PBEsol run on cubic potassium antimonide finished: Voigt-Reuss-Hill Poisson ratio ν_VRH = 0.281
PET-OMAD-S (machine-learned potential) run on Ta2RuPt (space group I4/mmm) finished: elastic constant C44 = 105.9 GPa, Voigt-Reuss-Hill Poisson ratio ν_VRH = 0.349